Simulation summary

WTaPd₄ (space group P4/mmm) by PET-OMat-S (machine-learned potential) → elastic constant C44 99.07 GPa, Poisson's ratio (Hill average) 0.329, longitudinal speed of sound in a polycrystal 4.519 km/s, transverse speed of sound in a polycrystal 2.282 km/s, elastic Debye temperature 304.1 K
Ta₈NiSi₃ (space group P422) by MACE-MPA-0 (machine-learned potential) → elastic constant C44 104.8 GPa, Poisson's ratio (Hill average) 0.316, longitudinal speed of sound in a polycrystal 5.196 km/s, transverse speed of sound in a polycrystal 2.696 km/s, elastic Debye temperature 356.3 K
LaHgSi (space group P6₃/mmc) by PET-OMat-S (machine-learned potential) → elastic constant C44 51.91 GPa, Poisson's ratio (Hill average) 0.242, longitudinal speed of sound in a polycrystal 4.013 km/s, transverse speed of sound in a polycrystal 2.340 km/s, elastic Debye temperature 264.4 K
NbZn₂Al (space group P4/mmm) by SevenNet-l3i5 (machine-learned potential) → elastic constant C44 62.92 GPa, Poisson's ratio (Hill average) 0.341, longitudinal speed of sound in a polycrystal 5.289 km/s, transverse speed of sound in a polycrystal 2.596 km/s, elastic Debye temperature 348.0 K
Zr₂PtNi₃Si₄ (space group P4̄m2) by PET-OMat-S (machine-learned potential) → elastic constant C44 76.88 GPa, Poisson's ratio (Hill average) 0.344, longitudinal speed of sound in a polycrystal 5.645 km/s, transverse speed of sound in a polycrystal 2.754 km/s, elastic Debye temperature 379.4 K
Sc₄CoZnAl₂ (space group R3̄m) by SevenNet-0 (machine-learned potential) → elastic constant C44 18.48 GPa, highest zone-centre vibration of the computed cell 262.5 cm⁻¹, Poisson's ratio (Hill average) 0.375, longitudinal speed of sound in a polycrystal 4.954 km/s, transverse speed of sound in a polycrystal 2.217 km/s, elastic Debye temperature 282.9 K
ScGaAl₂N₄ (space group P4̄2m) by MACE-MPA-0 (machine-learned potential) → elastic constant C44 119.0 GPa, Poisson's ratio (Hill average) 0.291, longitudinal speed of sound in a polycrystal 8.529 km/s, transverse speed of sound in a polycrystal 4.630 km/s, elastic Debye temperature 674.8 K
In₄Ga₃P₂As₅ (space group R3m) by PET-OMAD-S (machine-learned potential) → elastic constant C44 25.29 GPa, Poisson's ratio (Hill average) 0.290, Vickers hardness (empirical estimate) 4.373 GPa, longitudinal speed of sound in a polycrystal 4.333 km/s, transverse speed of sound in a polycrystal 2.354 km/s, elastic Debye temperature 267.1 K
Ag₂InAlTe₄ (space group I4̄) by PET-OMat-S+D3(BJ) (machine-learned potential) → elastic constant C44 18.99 GPa, Poisson's ratio (Hill average) 0.364, longitudinal speed of sound in a polycrystal 3.325 km/s, transverse speed of sound in a polycrystal 1.538 km/s, elastic Debye temperature 162.9 K
Na3ZnF6 (space group R3) by SevenNet-l3i5 (machine-learned potential) → elastic constant C44 17.09 GPa, Poisson's ratio (Hill average) 0.341, longitudinal speed of sound in a polycrystal 4.554 km/s, transverse speed of sound in a polycrystal 2.236 km/s, elastic Debye temperature 312.8 K
RbMg4Sb3 (space group P4/mmm) by PET-OMat-S (machine-learned potential) → elastic constant C44 4.18 GPa, Poisson's ratio (Hill average) 0.284, longitudinal speed of sound in a polycrystal 3.061 km/s, transverse speed of sound in a polycrystal 1.681 km/s, elastic Debye temperature 175.6 K
Mg₃Pd₃In (space group R3̄m) by PET-OMat-S (machine-learned potential) → elastic constant C44 23.24 GPa, Poisson's ratio (Hill average) 0.345, longitudinal speed of sound in a polycrystal 4.274 km/s, transverse speed of sound in a polycrystal 2.077 km/s, elastic Debye temperature 262.0 K
V₅Mo (space group P3̄m1) by MACE-MPA-0 (machine-learned potential) → elastic constant C44 62.90 GPa, Poisson's ratio (Hill average) 0.414, longitudinal speed of sound in a polycrystal 5.920 km/s, transverse speed of sound in a polycrystal 2.267 km/s, elastic Debye temperature 319.7 K
Li₂MgGa (space group Fm3̄m) by HSE12s → elastic constant C44 47.48 GPa, Poisson's ratio (Hill average) 0.211
Hf₂RhCu₃Al₂ (space group P3m1) by PET-OMat-S (machine-learned potential) → elastic constant C44 58.40 GPa, Poisson's ratio (Hill average) 0.305, longitudinal speed of sound in a polycrystal 4.837 km/s, transverse speed of sound in a polycrystal 2.562 km/s, elastic Debye temperature 341.1 K
Sc2GeSe4 (space group Fd-3m) by PBEsol → elastic constant C44 9.92 GPa, Poisson's ratio (Hill average) 0.414, longitudinal speed of sound in a polycrystal 3.879 km/s, transverse speed of sound in a polycrystal 1.486 km/s, elastic Debye temperature 171.5 K
CdZn₃Se₃Te (space group R3m) by Stillinger-Weber (force field) → elastic constant C44 28.53 GPa, Poisson's ratio (Hill average) 0.297, longitudinal speed of sound in a polycrystal 4.393 km/s, transverse speed of sound in a polycrystal 2.361 km/s, elastic Debye temperature 267.0 K
ZnCN₂ (space group R3̄m) by PBEsol → elastic constant C44 10.76 GPa, highest zone-centre vibration of the computed cell 2073 cm⁻¹, median energy of the optical transitions 6.430 eV, Poisson's ratio (Hill average) 0.378
Cd₃Hg₂Zn₂Te₇ (space group R3m) by PET-OMat-S (machine-learned potential) → elastic constant C44 13.53 GPa, Poisson's ratio (Hill average) 0.314, longitudinal speed of sound in a polycrystal 3.036 km/s, transverse speed of sound in a polycrystal 1.581 km/s, elastic Debye temperature 161.8 K
SrMg₂Au₂In₂ (space group R3̄m) by PET-MAD-S 1.6 (machine-learned potential) → elastic constant C44 17.06 GPa, Poisson's ratio (Hill average) 0.332, longitudinal speed of sound in a polycrystal 3.120 km/s, transverse speed of sound in a polycrystal 1.563 km/s, elastic Debye temperature 181.0 K
Al₄NP₂As (space group R3m) by PBEsol → elastic constant C44 37.38 GPa, Poisson's ratio (Hill average) 0.321, Vickers hardness (empirical estimate) 5.684 GPa, longitudinal speed of sound in a polycrystal 6.969 km/s, transverse speed of sound in a polycrystal 3.582 km/s, elastic Debye temperature 453.1 K
AgIr₂CuAl₄ (space group P4mm) by PET-OMat-S (machine-learned potential) → elastic constant C44 32.52 GPa, Poisson's ratio (Hill average) 0.356, longitudinal speed of sound in a polycrystal 4.496 km/s, transverse speed of sound in a polycrystal 2.128 km/s, elastic Debye temperature 293.1 K
CaLa₂ThN₄ (space group I4/mmm) by PBEsol → elastic constant C44 68.94 GPa, Poisson's ratio (Hill average) 0.292, longitudinal speed of sound in a polycrystal 5.496 km/s, transverse speed of sound in a polycrystal 2.980 km/s, elastic Debye temperature 382.6 K
Hf3Zr2V3N8 (space group R3m) by PET-OMat-S (machine-learned potential) → elastic constant C44 158.7 GPa, Poisson's ratio (Hill average) 0.264
Cu2FeSiS4 (space group I-42m) by SevenNet-l3i5 (machine-learned potential) (remark: not the ground state) → elastic constant C44 37.04 GPa, Poisson's ratio (Hill average) 0.348, longitudinal speed of sound in a polycrystal 5.457 km/s, transverse speed of sound in a polycrystal 2.634 km/s, elastic Debye temperature 336.4 K
Au4Cu3Hg (space group I4/mmm), on the lattice of Au4Cu3Zn by MACE-MPA-0 (machine-learned potential) → elastic constant C44 64.23 GPa, Poisson's ratio (Hill average) 0.430, longitudinal speed of sound in a polycrystal 3.546 km/s, transverse speed of sound in a polycrystal 1.242 km/s, elastic Debye temperature 169.1 K
Mn7Al2 (space group P-3m1) by PET-OMat-S (machine-learned potential) → elastic constant C44 76.37 GPa, Poisson's ratio (Hill average) 0.208, longitudinal speed of sound in a polycrystal 5.907 km/s, transverse speed of sound in a polycrystal 3.588 km/s, elastic Debye temperature 520.9 K
SrCaS₂ (space group R3̄m) by PET-MAD-S 1.6 (machine-learned potential) → elastic constant C44 43.75 GPa, Poisson's ratio (Hill average) 0.231, longitudinal speed of sound in a polycrystal 5.772 km/s, transverse speed of sound in a polycrystal 3.414 km/s, elastic Debye temperature 383.1 K
Hf₂IrPtCu₂Al₂ (space group P4̄m2) by PET-MAD-S 1.6 (machine-learned potential) → elastic constant C44 47.76 GPa, Poisson's ratio (Hill average) 0.390, longitudinal speed of sound in a polycrystal 4.118 km/s, transverse speed of sound in a polycrystal 1.750 km/s, elastic Debye temperature 236.8 K
Cs₂Sr₂PAs (space group P4mm) by MACE-MPA-0 (machine-learned potential) → elastic constant C44 4.48 GPa, Poisson's ratio (Hill average) 0.307, longitudinal speed of sound in a polycrystal 2.684 km/s, transverse speed of sound in a polycrystal 1.415 km/s, elastic Debye temperature 138.3 K
Ta₂Nb₄C₃ (space group P3̄m1) by PET-OMAD-S (machine-learned potential) → elastic constant C44 52.26 GPa, Poisson's ratio (Hill average) 0.331, longitudinal speed of sound in a polycrystal 5.433 km/s, transverse speed of sound in a polycrystal 2.732 km/s, elastic Debye temperature 380.7 K
TiRuGa (space group P6̄2m) by PET-OMat-S (machine-learned potential) → elastic constant C44 87.09 GPa, Poisson's ratio (Hill average) 0.349, longitudinal speed of sound in a polycrystal 5.512 km/s, transverse speed of sound in a polycrystal 2.651 km/s, elastic Debye temperature 360.3 K